Computed values

Ba2CrNbO6 (P6_3/mmc, #194) | r2SCAN+U and HSE06 | position of the strongest infrared absorption band: 223 cm⁻¹ | IR intensity of the most intense mode: 3250 km/mol | total infrared intensity: 13226 km/mol | ω_LO,max: 804 cm⁻¹
O9P2VZn2 (I4cm, #108) | r2SCAN+U and HSE06 | position of the strongest infrared absorption band: 935 cm⁻¹ | IR intensity of the most intense mode: 3220 km/mol | total infrared intensity: 9518 km/mol | ω_LO,max: 1292 cm⁻¹
AlBaGaO4 (C2, #5) | r2SCAN | position of the strongest infrared absorption band: 736 cm⁻¹ | IR intensity of the most intense mode: 478 km/mol | total infrared intensity: 4129 km/mol | ω_LO,max: 893 cm⁻¹
HfMgMoO6 (P4_2nm, #102) | r2SCAN | position of the strongest infrared absorption band: 263 cm⁻¹ | IR intensity of the most intense mode: 3365 km/mol | total infrared intensity: 14940 km/mol | ω_LO,max: 850 cm⁻¹
β-HfIN | r2SCAN+rVV10 and r2SCAN | position of the strongest infrared absorption band: 463 cm⁻¹ | IR intensity of the most intense mode: 2071 km/mol | total infrared intensity: 2549 km/mol | ω_LO,max: 664 cm⁻¹
YAB (Al3B4O12Y) | r2SCAN | position of the strongest infrared absorption band: 1259 cm⁻¹ | IR intensity of the most intense mode: 5090 km/mol | total infrared intensity: 17999 km/mol | ω_LO,max: 1467 cm⁻¹
Fe2CrSi (Fm-3m) | r2SCAN and PBEsol+U | position of the strongest infrared absorption band: 352 cm⁻¹ | IR intensity of the most intense mode: 4480 km/mol | total infrared intensity: 7428 km/mol | ω_LO,max: 457 cm⁻¹
MgO8V4 (C2, #5) | r2SCAN+U and HSE06 | position of the strongest infrared absorption band: 440 cm⁻¹ | IR intensity of the most intense mode: 2333 km/mol | total infrared intensity: 11474 km/mol | ω_LO,max: 755 cm⁻¹
defect chalcopyrite CdGa2Se4 (I-4) | r2SCAN+rVV10 and r2SCAN | position of the strongest infrared absorption band: 237 cm⁻¹ | IR intensity of the most intense mode: 482 km/mol | total infrared intensity: 1304 km/mol | ω_LO,max: 274 cm⁻¹
AgCuF3 (C2/c, #15) | r2SCAN and HSE06 | position of the strongest infrared absorption band: 474 cm⁻¹ | IR intensity of the most intense mode: 214 km/mol | total infrared intensity: 974 km/mol | ω_LO,max: 562 cm⁻¹
orthorhombic K3S4Sb | r2SCAN+rVV10 and r2SCAN | position of the strongest infrared absorption band: 198 cm⁻¹ | IR intensity of the most intense mode: 233 km/mol | total infrared intensity: 1518 km/mol | ω_LO,max: 388 cm⁻¹
sodalite-type Al6Cd4O12S | r2SCAN | position of the strongest infrared absorption band: 819 cm⁻¹ | IR intensity of the most intense mode: 5611 km/mol | total infrared intensity: 13295 km/mol | ω_LO,max: 893 cm⁻¹